DFT results

HgZn2Te3 (space group Cc, No. 9)
functional: r2SCAN
shear modulus μ: 21 GPa
Young's modulus (Y): 54 GPa

CrF3 (space group Fd-3m, No. 227)
functional: r²SCAN+U
shear modulus μ: 43.0 GPa
Young's modulus (Y): 105 GPa
Poisson's ratio (μ): 0.22
volumetric mass density: 2.75 g/cm3
bulk modulus B: 62.7 GPa
universal anisotropy: 0.17
measured: CrF3 (R-3c): density = 3.8 g/cm³ (288 to 298 K), bulk modulus = 29.2 GPa

SrSnS2 (space group P21/c, No. 14)
functional: r²SCAN+rVV10
shear modulus μ: 20.4 GPa
Young's modulus (Y): 51.9 GPa
Poisson's ratio (μ): 0.27
volumetric mass density: 4.32 g/cm3
bulk modulus B: 36.9 GPa
universal anisotropy: 1.8

SrCaAlGeO6 (space group F-43m)
functional: r²SCAN+rVV10
shear modulus μ: 117 GPa
Young's modulus (Y): 291 GPa

Er3Os4Ge13 (space group Pm-3n)
functional: r2SCAN
shear modulus μ: 72.1 GPa
Young's modulus (Y): 182 GPa
Poisson's ratio (μ): 0.27
volumetric mass density: 10.1 g/cm3
bulk modulus B: 130 GPa
universal anisotropy: 0.07

BaNd2MnSeS4 (space group I4/mcm, No. 140)
functional: r2SCAN
shear modulus μ: 32 GPa
Young's modulus (Y): 81 GPa

Li2CdSiTe4 (space group I-42m)
functional: r²SCAN+rVV10
shear modulus μ: 12 GPa
Young's modulus (Y): 32 GPa

YTi2Co3 (space group P4/mmm, No. 123)
functional: r2SCAN
shear modulus μ: 75.1 GPa
Young's modulus (Y): 188 GPa
Poisson's ratio (μ): 0.25
volumetric mass density: 6.63 g/cm3
bulk modulus B: 125 GPa
universal anisotropy: 0.13

CdSnBr6 (space group R-3, No. 148)
functional: r2SCAN
shear modulus μ: 13 GPa
Young's modulus (Y): 33 GPa

BiV2O6 (space group P-1, No. 2)
functional: r²SCAN+U
shear modulus μ: 62.6 GPa
Young's modulus (Y): 161 GPa
Poisson's ratio (μ): 0.29
volumetric mass density: 6.02 g/cm3
bulk modulus B: 123 GPa
universal anisotropy: 0.69

Y4GeTe2S (space group P2/m, No. 10)
functional: r²SCAN+rVV10
shear modulus μ: 47.1 GPa
Young's modulus (Y): 116 GPa
Poisson's ratio (μ): 0.24
volumetric mass density: 5.70 g/cm3
bulk modulus B: 73.6 GPa
universal anisotropy: 0.95

CdGa5O8 (space group F-43m, No. 216)
functional: r2SCAN
shear modulus μ: 53 GPa
Young's modulus (Y): 145 GPa

LiLa3SnS7 (space group P63, No. 173)
functional: r2SCAN
shear modulus μ: 26.2 GPa
Young's modulus (Y): 68.1 GPa
Poisson's ratio (μ): 0.30
volumetric mass density: 4.51 g/cm3
bulk modulus B: 54.6 GPa
universal anisotropy: 1.7
measured: density = 4.631 g/cm³ (hexagonal, calculated from X-ray cell)

WSi (space group P4/nmm, No. 129)
functional: r2SCAN
shear modulus μ: 181 GPa
Young's modulus (Y): 440 GPa

ScMn2BC (space group Cmcm)
functional: r2SCAN
shear modulus μ: 110 GPa
Young's modulus (Y): 272 GPa
Poisson's ratio (μ): 0.23
volumetric mass density: 5.42 g/cm3
bulk modulus B: 170 GPa
universal anisotropy: 0.35

BiCu7O12 (space group Im-3, No. 204)
functional: r2SCAN
shear modulus μ: 93.7 GPa
Young's modulus (Y): 244 GPa
Poisson's ratio (μ): 0.30
volumetric mass density: 7.30 g/cm3
bulk modulus B: 205 GPa
universal anisotropy: 0.01